Within HISS, YGaH6 (space group R-3m) (+1% biaxial strain in the (0001) plane) is found to have a lowest zone-centre optic mode frequency (negative when imaginary) of -673.3 1/cm.
NiRh2InC (space group #123) was studied in r²SCAN, where its formation energy from the elements equals -0.13 eV per atom.
Within r2SCAN+U, CaV4O4(PO4)4 (space group #2) is found to have a TCW of 5.0 K.
Sc3HfCu2 (space group #99) was studied in GGA-PBEsol, where its cell parameter a equals 3.165 Å, its unit-cell edge length c equals 11.22 Å, its mass per unit volume equals 6.508 g/cm3, its mean NN distance equals 2.779 Å and its shortest nearest-neighbor distance equals 2.758 Å.
NbPt (space group #123) (same cell size and shape as NbRh) was studied in GGA-PBEsol, where its near-Fermi-level density of states (DOS, window half-width ≈ 0.2 eV) equals 0.697 states/eV per atom and its average Fermi velocity equals 5.933 10⁵ m/s.
Within r2SCAN+rVV10, Rb2C2O4 (space group #55) is found to have a depth of the hole polaron level of 3.17 eV and a self-trapping energy EST of a hole of 1.25 eV.
Within r²SCAN, HfTi2SnC (space group P4/mmm) is found to have a calculated bandgap of 0.00 eV.
Within r²SCAN, HfTi2Mo (space group #71) is found to have a plasma frequency ωp of 4.11 eV, a √⟨v_F²⟩ of 3.45 ×10⁵ m/s, a ρλ of 10.9 ×10⁻¹⁶ Ω m², an ωp,min of 3.15 eV, a Drude plasma energy (maximum over directions) of 4.71 eV and a ρ × λ (best axis) of 8.14 ×10⁻¹⁶ Ω m².